Calculated properties

Nb2Pd9Te (space group P4/mmm) / DFT (r2SCAN) / number of 5p electrons per tellurium atom in filled states: 4.2 / occupied Te 5p band center relative to the Fermi level: -4.33 eV
ordered GaP0.875As0.125 (space group P1), neutral Ga vacancy defect (site 2 of 8), 32-atom cell / RS-DDH / calculated maximum bandgap in the neighbourhood of the Fermi energy: 1.477 eV / calculated highest occupied to lowest unoccupied eigenvalue gap: 0.000 eV
CsRb2MoCl6 (space group Pmmn) / r2SCAN+U+rVV10 / E_hull: 41 meV atom⁻¹ / mass density: 2.83 g/cm³
Sc5O6 (space group C2/m) / r2SCAN with the coupling to phonons / r2SCAN Sommerfeld coefficient: 14.78 mJ/(mol K²)
SrNi4Ge2 (space group I4/mcm) / DFT (r2SCAN) / abs(C_Q) for Ni: 8.19 MHz / frequency of the uppermost Ni NQR line: 4.23 MHz / EFG V_zz (Ge): -6.45 ×10²¹ V/m² / EFG asymmetry parameter η at the Ge site: 0.70 / abs(C_Q) for Ge: 30.6 MHz / frequency of the uppermost Ge NQR line: 4.89 MHz
InGeSe3 (space group P-31m), (0001) surface, top layer 3 Se, then Ge, from the bulk band edges / r2SCAN+rVV10 / surface electron affinity (EA): 4.98 eV
BiI3 (space group P-31m), Se on I's site / r2SCAN+rVV10 with HSE06 band edges / photoluminescence linewidth at 300 K for recombination of a conduction-band electron with the defect in charge state 0: 0.40 eV
VPt3S4Se4 (space group Pm) / r2SCAN+D3(BJ) / mean atomic volume: 19.6 A^3/atom